Computed values

- tetragonal La2Pt4Ga3Al (P-4m2, tetragonal): r²SCAN (remark: elastically unstable) elastic stiffness constant C11 135 GPa, elastic stiffness constant C12 98.9 GPa, elastic stiffness constant C13 123 GPa, elastic stiffness constant C33 163 GPa, elastic stiffness constant C44 46.3 GPa, elastic stiffness constant C66 -25.9 GPa